ScRh3C (Pm-3m) / r2SCAN / formation energy per atom -0.55 eV atom⁻¹
Heusler ScPd2Sn (Fm-3m) / LDA / formation energy per atom -0.93 eV atom⁻¹
monoclinic Sn2Ti3Zr3 (No. 6) / PBEsol / formation energy per atom -0.34 eV atom⁻¹
InGaAt6 (C2) / PET-MAD-S 1.6+D3(BJ) (machine-learned potential) / formation energy per atom -0.53 eV atom⁻¹
tetragonal ZrScN2 (No. 123) / PET-OMAD-S (machine-learned potential) / formation energy per atom -2.08 eV atom⁻¹
tetragonal TiCuAg2Se4 (No. 82) / PBEsol / formation energy per atom -0.36 eV atom⁻¹
triclinic CrCu2Ba2F12 (No. 2) / r2SCAN+U / formation energy per atom -3.00 eV atom⁻¹
tetragonal Al2AuNi (No. 123) / r2SCAN / formation energy per atom -0.46 eV atom⁻¹
SnP2S6 (R3) / PBE+D3 / formation energy per atom -0.31 eV atom⁻¹
orthorhombic IrLa3 (No. 63) / r2SCAN / formation energy per atom -0.48 eV atom⁻¹
rhombohedral TaLi6RbO6 (No. 166) / r2SCAN / formation energy per atom -2.38 eV atom⁻¹
monoclinic IrTiO4 (No. 13) / r2SCAN / formation energy per atom -2.02 eV atom⁻¹